DFT results

We ran r2SCAN+U+rVV10 on CuCaCl$_{4}$ [P2$_{1}$/c] and found that its unit cell volume (12 atoms) is 287.9 Å³.
When Ru [Im-3m] is calculated with EAM (force field), the unit cell volume (2 atoms) is 26.75 Å³ and the volume per atom is 13.37 Å³.
We ran PW91 on fluorite-type strontium dichloride [Fm-3m] and found that its unit cell volume (Z = 4) is 349.5 Å³.
When YLaGeI$_{2}$ [P2/m] is calculated with LDA, the unit cell volume is 329.1 Å³ and the number of atoms in the cell is 10.
When AgZnBaGe$_{2}$ [I-4m2] is calculated with PBEsol, the unit-cell volume (10 atoms) is 215.4 Å³.
When Li$_{2}$HCl [R-3m] is calculated with PBE, the unit cell volume (hexagonal axes) is 159.1 Å³ and the number of atoms in the cell is 12.
When Pb$_{2}$NaRbSe$_{3}$ [P-1] is calculated with r2SCAN+rVV10, the cell volume is 442.5 Å³, the number of formula units Z is 2 and the volume per atom is 31.61 Å³.
We ran PBEsol on MnLaSi$_{3}$ [I4mm] and found that its unit cell volume is 170.3 Å³, its number of formula units Z is 2 and its volume per atom is 17.03 Å³.
When Ga$_{3}$PdCa$_{3}$Ge$_{2}$ [P-62m] is calculated with r2SCAN, the unit cell volume is 182.5 Å³ and the number of atoms in the cell is 9.
We ran r2SCAN on Ga$_{8}$SbAs$_{7}$ [C2] and found that its conventional cell volume is 750.1 Å³, its number of formula units Z is 2 and its volume per atom is 23.44 Å³.
When LaAuInGa [F-43m] is calculated with r2SCAN, the unit cell volume (16 atoms) is 371.2 Å³.
We ran r2SCAN on PaK$_{2}$Te$_{3}$O$_{12}$ [R-3m] and found that its conventional cell volume (hexagonal axes, Z = 3) is 891.0 Å³.
We ran r2SCAN on ordered BaHf$_{0.375}$Zr$_{0.625}$O$_{3}$ [Pm-3m] and found that its unit cell volume (40 atoms) is 590.4 Å³.
When GaBiO$_{2}$ [P-3] is calculated with r2SCAN+rVV10, the unit-cell volume is 394.6 Å³ and the number of formula units Z is 6.
When Al$_{5}$AgTi$_{4}$ [P4/mmm] is calculated with PET-OMat-S (machine-learned potential), the cell volume V is 162.9 Å³, the number of formula units Z is 1 and the volume per atom is 16.29 Å³.
When In2SrF4 [I4/mmm] is calculated with r2SCAN+rVV10, the cell volume V (Z = 2) is 250.5 Å³.
When Zn$_{5}$Ni$_{2}$Y$_{4}$ [P2/m] is calculated with r2SCAN, the conventional cell volume (11 atoms) is 219.8 Å³ and the volume per atom is 19.98 Å³.
We ran r2SCAN on RhCoFeGe [F-43m] and found that its unit cell volume is 205.0 Å³ and its number of formula units Z is 4.
When K$_{3}$Cs$_{3}$Br$_{2}$ClI$_{3}$ [Cm] is calculated with r2SCAN, the cell volume is 1093 Å³, the number of formula units Z is 2 and the volume per atom is 45.54 Å³.
When B11 AgZr is calculated with PBEsol, the volume of the conventional unit cell (4 atoms) is 77.50 Å³.
We ran r2SCAN on Pt$_{15}$GeB$_{16}$ [Cm] and found that its unit-cell volume is 749.4 Å³ and its number of atoms in the cell is 64.
We ran LDA on LuGaO$_{3}$ [R3m] and found that its unit cell volume (hexagonal axes, 15 atoms) is 183.3 Å³ and its volume per atom is 12.22 Å³.
When WN2 [Pa-3] is calculated with r2SCAN, the unit-cell volume (Z = 4) is 123.5 Å³ and the volume per atom is 10.29 Å³.
When PtWS$_{3}$Se [P3m1] is calculated with r2SCAN+rVV10, the unit cell volume (Z = 1) is 116.5 Å³.